DFT results

We ran r2SCAN+rVV10 on AsTe2Tl (No. 160) and found that its me* is 0.18 m₀.